Within DFT (PBEsol), orthorhombic Ca2Zn2S3O (Pmm2) is found to have a cell volume of 140.0 Å³ and a number of atoms in the cell of 8.

Within DFT (r2SCAN), tetragonal LaPd2Ge2 (I4/mmm) is found to have a unit-cell volume of 194.7 Å³ and a number of atoms in the cell of 10.

Within DFT (r2SCAN), ScRhIrSn (I-4m2) is found to have a volume of the unit cell of 131.8 Å³ and a number of formula units Z of 2.

Within DFT (r2SCAN), orthorhombic Mg2Ni (Cmcm) is found to have a volume of the conventional unit cell (12 atoms) of 196.1 Å³.

Within r²SCAN+rVV10, tetragonal Cs2PBr5 (I4mm) is found to have a conventional cell volume (Z = 2) of 596.3 Å³.

Within r²SCAN+D3(BJ), orthorhombic CClN (Pmmn) is found to have a cell volume of 117.5 Å³ and a number of atoms in the cell of 6.

orthorhombic Cu3Ag (Pmmm) was studied in DFT (r2SCAN), where its unit-cell volume (8 atoms) equals 103.7 Å³ and its volume per atom equals 12.96 Å³.

Within DFT (PBEsol), rhombohedral ordered PbSe0.5Te0.5 (R-3m) is found to have a unit cell volume (hexagonal axes) of 367.8 Å³, a number of atoms in the cell of 12 and a volume per atom of 30.65 Å³.